DD-r2SCANH run on rhombohedral Na2LiRhCl6 (R3, No. 146), -0.8% uniaxial strain along [0001] finished: calculated smallest direct gap = 5.630 eV